Simulation summary

We ran r²SCAN+SOC on V3HfCN2 (Imm2) and found that its cell volume V (14 atoms) is 150.1 Å³. When ZnCu4Ca2Si3 (P-4m2) is calculated with r2SCAN meta-GGA, the cell volume V (Z = 1) is 162.3 Å³ and the volume per atom is 16.23 Å³.